Calculated properties

## BiSbO₃ (#14)
r2SCAN results
cell volume (20 atoms): 353.0 Å³

## CaSn₂ (#12)
r2SCAN+rVV10 results
unit cell volume (12 atoms): 320.8 Å³
volume per atom: 26.73 Å³

## BaSrPt₂O₆ (#38)
PBEsol results
unit cell volume: 257.3 Å³
number of atoms in the cell: 20

## Zr₆CSb (#148)
r2SCAN results
volume of the conventional unit cell (hexagonal axes): 504.0 Å³
number of formula units Z: 3

## Na₂Al₂Ti₃O₉ (#164)
r2SCAN results
conventional cell volume (16 atoms): 197.0 Å³

## La2O2BrI (P4mm)
HISS+SOC results
cell volume V: 152.5 Å³
number of formula units Z: 1
volume per atom: 25.41 Å³

## Th3P4-type La₃Te₄
vdW-DF3-opt2 results
volume of the unit cell: 886.5 Å³
number of atoms in the cell: 28

## HfZrTi₄V₂Si₈ (#65)
PET-OMat-S (machine-learned potential) results
unit cell volume: 482.3 Å³
number of formula units Z: 2

## Mg₃ZnSc₈Se₁₆ (#115)
r2SCAN results
cell volume V: 689.6 Å³
number of formula units Z: 1

## V₃Cr₂Al₂ (#166)
r2SCAN results
remark: doubtful
conventional cell volume (hexagonal axes): 288.2 Å³
number of atoms in the cell: 21

## Lu₃CuO₆ (#2)
r2SCAN+U results
cell volume V (Z = 1): 122.0 Å³

## Ga₂Al₄P₃As₃ (#156)
GFN1-xTB (tight binding) results
unit cell volume (12 atoms): 263.3 Å³
volume per atom: 21.94 Å³

## Rb8AgAuBr6 (Immm)
PET-OMAD-S (machine-learned potential) results
unit cell volume (32 atoms): 1307 Å³
volume per atom: 40.83 Å³

## Mn₃SnC (#166)
PBE results
unit-cell volume (hexagonal axes, 15 atoms): 181.4 Å³

## Cu2SiTe2Se (Cmc21)
r2SCAN+rVV10 results
unit cell volume: 571.0 Å³
number of formula units Z: 4

## Cs₂WSe₄ (#62)
r2SCAN+rVV10 results
cell volume V: 1011 Å³
number of formula units Z: 4

## CsSe₂O₆ (#227)
MACE-MPA-0 (machine-learned potential) results
unit cell volume: 999.8 Å³
number of atoms in the cell: 72

## YScInN₃ (#65)
PET-OMat-S+D3(BJ) (machine-learned potential) results
unit-cell volume: 308.8 Å³
number of formula units Z: 4
volume per atom: 12.87 Å³

## Sr₂Cu₃Zn₈Al₆ (#166)
PBEsol results
unit cell volume (hexagonal axes): 919.4 Å³
number of formula units Z: 3

## RuPt (#129)
vdW-DF-cx results
cell volume V: 57.21 Å³
number of atoms in the cell: 4

## Co2Pd3Fe (Pmm2)
EAM (force field) results
cell volume V (6 atoms): 79.24 Å³
volume per atom: 13.21 Å³

## HfZr₃Mo₂Si₄ (#74)
PBEsol results
unit-cell volume: 665.3 Å³
number of formula units Z: 4

## ordered Ga₀.₅In₀.₅ (#166)
PBEsol results
unit cell volume (hexagonal axes): 131.2 Å³
number of atoms in the cell: 6

## YCoMnF7 (Cc)
r2SCAN+U results
unit-cell volume (40 atoms): 502.4 Å³
volume per atom: 12.56 Å³

## ScInGaAlO₆ (#146)
MS1 results
cell volume (hexagonal axes): 315.1 Å³
number of atoms in the cell: 30

## RhPt₂ (#139)
r2SCAN results
unit cell volume: 89.58 Å³
number of atoms in the cell: 6

## BiRuTi₂O₆ (#146)
SevenNet-0 (machine-learned potential) results
unit-cell volume (hexagonal axes): 350.0 Å³
number of atoms in the cell: 30

## Rb₂BaSrSb₂ (#115)
LDA results
unit cell volume: 263.4 Å³
number of formula units Z: 1
volume per atom: 43.89 Å³

## Cu₂Cd₃Zn₄GeS₁₀ (#25)
r2SCAN+rVV10 results
unit-cell volume (20 atoms): 409.8 Å³
volume per atom: 20.49 Å³

## Mn₂FeNi₆ (#12)
SevenNet-0 (machine-learned potential) results
unit cell volume (Z = 2): 204.1 Å³

## TiO₂ (#60)
r2SCAN results
unit cell volume: 622.2 Å³
number of atoms in the cell: 60

## IrAu₇ (#225)
optB88-vdW results
conventional cell volume (32 atoms): 560.0 Å³